[r2SCAN+rVV10] copper(110) (Fm-3m) covered by tantalum(110) (Im-3m), lattice match 4: interfacial work of separation = 3.76 J/m2, closest atomic contact across the interface = 2.42 Å, CPD = 0.351 eV
[r2SCAN+rVV10 with HSE06 band edges] InBiS3 (space group P21/m), Va_S defect, site 2e at 0.75 0.25 0.48, in the growth that favours it most (remark: further charges may be stable): E_form (EF at midgap) = 0.87 eV